According to r2SCAN, CuCd$_2$BS$_4$ (space group I$\bar{4}$) has a magnetic moment per atom of 0.00 μB per atom.
According to PBEsol, EuMoCoP2 (space group I-4m2) (on the lattice of EuFeCoP2) has a magnetic moment per atom of 1.39 μB per atom.
According to WC, Pr$_2$O$_2$Te (space group P$\bar{3}$m1) has a magnetic moment per atom of 0.80 μB per atom.
According to r2SCAN, BaY$_2$TiO$_6$ (space group Cmcm) has a magnetic moment per atom of 0.00 μB per atom.
According to HSE03, MnFe$_7$ (space group Fm$\bar{3}$m) has a magnetic moment per atom of 3.18 μB per atom.
According to HSE06, Ti2FeB6 (space group R-3m) has a magnetic moment per atom of 0.46 μB per atom.
At the r2SCAN+U+rVV10 level, CrSn$_3$Br$_2$Cl$_6$ (space group C2/m) shows a magnetic moment per atom of 0.00 μB per atom.
At the HISS level, NbAg2Cu (space group P4/mmm) (on the lattice of NbRu2Cu) shows a magnetic moment per atom of 0.83 μB per atom.